Calculated properties

compound  symmetry  functional  result
Cl2Cr  Pnnm  r2SCAN+rVV10  unit cell volume (6 atoms) 132.8 Å³
Cu2Ga2Se3Te  C2  r2SCAN  unit cell volume 370.1 Å³; number of formula units Z 2; volume per atom 23.13 Å³
Ag7Cu  I4/mmm  GFN1-xTB (tight binding)  unit cell volume (16 atoms) 293.0 Å³; volume per atom 18.31 Å³
AlLi2O4Rh  P2/m  HSE06  unit cell volume 69.37 Å³; number of formula units Z 1; volume per atom 8.671 Å³
CuRhZn2  P4mm  PBEsol  unit cell volume (Z = 1) 51.63 Å³
Zr3AlTe  Cmcm  HSEsol  unit cell volume 470.2 Å³; number of atoms in the cell 20; volume per atom 23.51 Å³
K2O8PrRbV2  P-3m1  r2SCAN  unit cell volume (Z = 1) 247.2 Å³
HMnO2  Pmn2_1  r2SCAN+rVV10  unit cell volume (8 atoms) 66.40 Å³; volume per atom 8.300 Å³
CaS2  Immm  r2SCAN  unit cell volume 140.9 Å³; number of formula units Z 2
Ac2PbPt  Fm-3m  r2SCAN  unit cell volume 504.0 Å³; number of atoms in the cell 16
Al9Co3U2  Cmcm  r2SCAN  unit cell volume 875.8 Å³; number of atoms in the cell 56
Al4BiPSb2  P-4m2  PET-OMat-S (machine-learned potential)  unit cell volume (Z = 1) 226.4 Å³
Cd4Ge3Se10  C2  r2SCAN+rVV10  unit cell volume 937.4 Å³; number of formula units Z 2; volume per atom 27.57 Å³
Cu2GaPt2  R-3m  HSE06  unit cell volume (hexagonal axes, 15 atoms) 210.4 Å³
Hf2NiSi4Zr  Pm  PBE  unit cell volume 133.1 Å³; number of atoms in the cell 8; volume per atom 16.64 Å³
ordered GaP0.625As0.375  Pm  GFN1-xTB (tight binding)  unit cell volume 368.0 Å³; number of atoms in the cell 16